Simulation summary

With r2SCAN+rVV10, we obtain for trigonal Ba9Bi2S6 in P-31m, no. 162 a total magnetic moment of 0.00 μB/formula unit.